Calculated properties

Formula, Symmetry, Theory, Co 3d contribution to N(E_F) in states per eV per Co atom, Ru 4d contribution to N(E_F) in states per eV per Ru atom, Se 4p contribution to N(E_F) in states per eV per Se atom
cubic RuCo8Se8, "Fm-3m, cubic", r²SCAN, 0.61, 0.12, 0.16